Q: What does PBE+D3(BJ) give for hcp Ag (space group P6_3/mmc)?
A: The unit cell volume is 33.87 Å³ and the number of atoms in the cell is 2.

Task: estimate the r²SCAN result for intermetallic Mn7Al19 (space group P-3m1).
Answer: unit cell volume 384.3 Å³ and number of formula units Z 1

Task: estimate the r²SCAN result for NaLaHfTiO6 (space group F-43m).
Answer: unit cell volume 501.8 Å³ and number of atoms in the cell 40

Task: estimate the vdW-DF2 result for tetragonal TlInSe2 (space group I4/mcm).
Answer: unit cell volume (Z = 4) 525.0 Å³